Computed values

HSE06 predicts that electrons trapped by the film itself in melt-quenched amorphous GaO (atomic ratio Ga:O = 40:60) (remark: this method failed its lab check; a learned potential made the glass; often metastable) has a SD of the (0/-2) level above EV over sites of 0.29 eV.

HSE06 gives interstitial Co in amorphous Al2O3 (remark: this method failed its lab check; a learned potential made the glass) a SD of the (+2/+1) level above EV over sites of 0.31 eV and a SD of the (+1/0) level above EV over sites of 0.22 eV.